Simulation summary

Calculations on substitutional W on the Hf site in a-O$_{45.45}$Hf$_{18.18}$Si$_{18.18}$N$_{18.18}$ with HSE06 (remark: this method missed its lab check in oxides; a learned potential made the glass) yield a standard deviation over sites of the vertical level above valence band (charge +2 to +1) of 0.28 eV, a standard deviation over sites of the vertical level above valence band (charge +1 to +2) of 0.36 eV, a standard deviation over sites of the vertical level above valence band (charge +1 to 0) of 0.27 eV, a standard deviation over sites of the vertical level above valence band (charge 0 to +1) of 0.34 eV and a standard deviation over sites of the vertical level above valence band (charge -1 to 0) of 0.28 eV.
With HSE06, we obtain for an interstitial F atom in a-O$_{60}$In$_{40}$ (remark: this method missed its lab check; a learned potential made the glass; often inside a band) a standard deviation over sites of the vertical level above valence band (charge 0 to -1) of 0.27 eV.
With HSE06, we obtain for a vacancy on the O site in a-O$_{66.67}$Hf$_{33.33}$ (remark: this method missed its lab check; a learned potential made the glass) a standard deviation over sites of the vertical level above valence band (charge +1 to +2) of 0.53 eV, a standard deviation over sites of the vertical level above valence band (charge +1 to 0) of 0.22 eV, a standard deviation over sites of the vertical level above valence band (charge 0 to +1) of 0.34 eV, a standard deviation over sites of the vertical level above valence band (charge -1 to 0) of 0.28 eV and a standard deviation over sites of the vertical level above valence band (charge -2 to -1) of 0.35 eV.
Calculations on substitutional Ce on the Al site in a-O$_{60}$Al$_{40}$ with HSE06 (remark: this method missed its lab check; a learned potential made the glass; only 2 of 6 sites gave a value) yield a standard deviation over sites of the vertical level above valence band (charge -1 to 0) of 0.99 eV.
Calculations on substitutional Ge on the Sc site in a-O$_{60}$Sc$_{40}$ with HSE06 (remark: this method missed its lab check; a learned potential made the glass) yield a standard deviation over sites of the vertical level above valence band (charge 0 to +1) of 0.21 eV, a standard deviation over sites of the vertical level above valence band (charge 0 to -1) of 0.23 eV and a standard deviation over sites of the vertical level above valence band (charge -1 to 0) of 0.17 eV.
With HSE06, we obtain for the P_O defect in a-InGaZnO (atomic ratio In:Ga:Zn:O = 14.3:14.3:14.3:57.1) (remark: this method missed its lab check; a learned potential made the glass; often inside a band) a standard deviation over sites of the vertical level above valence band (charge 0 to -1) of 0.55 eV.